DFT results

Task: estimate the PBE+D3(BJ) result for SbBiCl4I4 (Pmmm).
Answer: volume of the unit cell (Z = 1) 330.4 Å³